DFT results

[DFT-HSE06] BePtO3 (R-3c): computed E_g (direct) = 2.71 eV, bandgap calculated with spin–orbit coupling (SOC) = 2.67 eV, calculated density = 9.09 g/cm3, signed distance to the hull of all other phases (positive above) = 106 meV/atom
[PBE0] SrIn2As2 (P63/mmc): computed E_g (direct) = 0.70 eV
[DFT-HSE06] cubic Cs2SrNiF6 (Fm-3m): computed E_g (direct) = 6.63 eV
[DFT-r2SCAN] orthorhombic SrZnOSe (Pnma): computed E_g (direct) = 2.62 eV
[HSE06+D3] tetragonal KCuF3 (I4/mcm): computed E_g (direct) = 4.51 eV
[DFT-HSE06] K2TlUSe4 (P2/m): computed E_g (direct) = 1.27 eV
[DFT-HSE06] orthorhombic Rb2BaCeS4 (Imma): computed E_g (direct) = 1.99 eV, bandgap calculated with spin–orbit coupling (SOC) = 1.87 eV, computed spin-orbit-corrected direct band-gap energy = 1.88 eV
[DFT-HSE06] Na3Mn2SbO6 (C2/m): computed E_g (direct) = 2.73 eV, bandgap calculated with spin–orbit coupling (SOC) = 2.73 eV
[DFT-HSE06] rhombohedral Sc2S3 (R-3): computed E_g (direct) = 2.83 eV, bandgap calculated with spin–orbit coupling (SOC) = 2.40 eV; vs lab value: Sc2S3 (Fddd): band gap = 2.8 eV
[DFT-HSE06] orthorhombic LaCuSnS3 (Cmcm): computed E_g (direct) = 2.17 eV, bandgap calculated with spin–orbit coupling (SOC) = 1.95 eV, computed spin-orbit-corrected direct band-gap energy = 2.15 eV
[DFT-HSE06] tetragonal LiPaN2 (I41/amd): computed E_g (direct) = 2.93 eV, bandgap calculated with spin–orbit coupling (SOC) = 2.44 eV, computed spin-orbit-corrected direct band-gap energy = 2.44 eV
[DFT-HSE06] tetragonal TlAgSeO4 (I-4): computed E_g (direct) = 4.32 eV, bandgap calculated with spin–orbit coupling (SOC) = 3.82 eV, computed spin-orbit-corrected direct band-gap energy = 4.05 eV
[DFT-HSE06] monoclinic KTl2GaI4 (P2/m): computed E_g (direct) = 2.54 eV, bandgap calculated with spin–orbit coupling (SOC) = 2.28 eV, computed spin-orbit-corrected direct band-gap energy = 2.28 eV
[DFT-HSE06] LiBaLaS3 (Pnma): computed E_g (direct) = 2.70 eV, bandgap calculated with spin–orbit coupling (SOC) = 2.67 eV
[DFT-HSE06] MnSn2Cl6 (P42/mnm): computed E_g (direct) = 3.55 eV, bandgap calculated with spin–orbit coupling (SOC) = 3.41 eV
[r2SCAN0] calcium ferrite-type MgAl2O4 (Pnma): computed E_g (direct) = 8.76 eV, calculated density = 4.03 g/cm3, signed distance to the hull of all other phases (positive above) = 90 meV/atom; vs lab value: MgAl2O4 (spinel, Fd-3m): density = 3.55 g/cm³